DFT results

According to DFT (PBE), Cs2CuAlCl6 (I-42m) has a conventional cell volume of 777.4 Å³ and a number of atoms in the cell of 20.
According to r²SCAN-L, TaB2 (R-3m) has a volume of the conventional unit cell (hexagonal axes) of 94.30 Å³ and a number of formula units Z of 3.
At the revPBE level, CuCo7Ta4 (C2/m) shows a unit cell volume (Z = 2) of 312.8 Å³.
According to TM, YZrAs2 (R-3m) has a volume of the unit cell (hexagonal axes, Z = 3) of 261.0 Å³ and a volume per atom of 21.75 Å³.
At the HSEsol level, Ni2TiW5 (P-4m2) shows a cell volume (8 atoms) of 113.8 Å³.
According to r²SCAN+U, CuCo2O3 (P63mc) has a conventional cell volume of 126.6 Å³ and a number of formula units Z of 2.
According to DFT-LDA, MgZrIn (P4/nmm) has a cell volume of 128.1 Å³ and a number of formula units Z of 2.
At the DFT (PBEsol) level, Pd72WSi23 (P1) shows a conventional cell volume of 1368 Å³, a number of atoms in the cell of 96 and a volume per atom of 14.25 Å³.
At the r2SCAN meta-GGA level, ordered In0.5Al0.5S (I4/mcm) shows a unit cell volume of 373.1 Å³, a number of atoms in the cell of 16 and a volume per atom of 23.32 Å³.
According to r2SCAN meta-GGA, Ca3Mg6BiSb2As3 (P31m) has a volume of the unit cell of 391.4 Å³ and a number of formula units Z of 1.
At the r2SCAN meta-GGA level, ZnPt6Sc (P4/mmm) shows a cell volume V of 121.9 Å³ and a number of atoms in the cell of 8.
At the HSE06 hybrid DFT level, Ag2Lu (I4/mmm) shows a cell volume of 123.9 Å³, a number of atoms in the cell of 6 and a volume per atom of 20.65 Å³.
At the mBEEF level, Hf5In (P-62m) shows a cell volume V (6 atoms) of 127.5 Å³.
According to r²SCAN+rVV10, In2AcLaSe4 (P2/m) has a unit cell volume of 259.0 Å³ and a number of atoms in the cell of 8.
According to r2SCAN meta-GGA, In5Pd6Ni (Immm) has a conventional cell volume of 400.3 Å³ and a number of atoms in the cell of 24.
At the DFT (PBE) level, Sn2Co3Dy2Si3 (Ibam) shows a volume of the conventional unit cell (Z = 4) of 676.4 Å³.